Simulation summary

YSc2GaO [P4/mmm] / r²SCAN / CIELAB lightness 79 / CIELAB a* 3 / CIELAB yellow-blue coordinate b* 1 / C* (CIELAB color) 3
Cu3MgFe4O12 [Im-3] / r²SCAN+U / average net Bader charge per Cu atom 1.29 e / average net Bader charge per Mg atom 1.80 e / average net Bader charge per Fe atom 1.96 e / average net Bader charge per O atom -1.13 e
Eu2IrH5 [I4mm] / r²SCAN / hull distance 0.0 meV atom⁻¹ / atomisation energy per atom 3.58 eV per atom / crystal density 7.91 g/cc / formation energy per atom including spin-orbit coupling -0.682 eV per atom
Li3PSe3S [Cm] / r²SCAN (remark: doubtful) / electron effective mass 1.11 m₀
AlB2-type scandium diboride [P6/mmm], ε_biax = -0.8% in the (0001) plane / PET-OMat-S (machine-learned potential) / ΔE vs. the undeformed cell 2.197 meV atom⁻¹ / avg. in-plane stress (+ = tension) -4.303 GPa
GeI3Br4 [Amm2] / r²SCAN+rVV10 / Ge 4s PDOS at E_F (states/eV/Ge atom) 0.001 / Ge 4p PDOS at E_F (states/eV/Ge atom) 0.00 / I 5p PDOS at E_F (states/eV/I atom) 0.16 / Br 4p PDOS at E_F (states/eV/Br atom) 0.001
NiBiAs [P2_1/c] / r²SCAN / average imaginary part of the interband relative permittivity (800–2500 nm) 40
β-Ga2O3 [C2/m], interstitial O / r²SCAN with HSE06 band edges / ZPL of the conduction-band-to-defect transition (initial charge state +1) 2.82 eV / relaxation energy for electron capture in charge state +1 1.50 eV / mean phonon energy ħω for electron capture at q = +1 61 meV / Huang–Rhys factor S (lower bound, electron capture, q = +1) 24.8 / classical ΔE_b for nonradiative electron capture at charge +1 0.29 eV / peak emission energy E_em for electron capture at charge +1 (if radiative) 1.32 eV
Mg3IrAg [Cmcm] / r²SCAN / worst-axis resistivity scaling figure of merit ρ_0 × λ 21.1 ×10⁻¹⁶ Ω m²
BeZnSe2 [Pmn2_1], (010) facet, 7.6 Å thick film / PBEsol / VBM depth below vacuum 5.68 eV
Sc8Ge3AsTe4 [R-3m] / r²SCAN / DOS at the Fermi level 0.20 per eV per atom
HgAl2GeAs4 [I-4], temperature: 300, grain: 50 / Boltzmann equation in PET-MAD, on a structure that the potential relaxed and DFT didn't / average lattice thermal conductivity at 300 K from the Boltzmann transport equation with a machine-learned potential 7.54 W/(m K) / maximum directional lattice thermal conductivity κ_lat at T = 300 K (BTE with MLIP force constants) 8.03 W/(m K) / smallest principal value of the MLIP-based BTE lattice thermal conductivity tensor at 300 K 6.57 W/(m K) / anisotropy factor κ_lat(max)/κ_lat(min) at T = 300 K from the BTE with MLIP force constants 1.22 / isotropic average of κ_l at 300 K in the absence of isotopic disorder (MLFF-based Boltzmann transport calculation) 7.62 W/(m K) / avg. phonon linewidth/frequency (300 K, BTE, ML potential) 0.76 %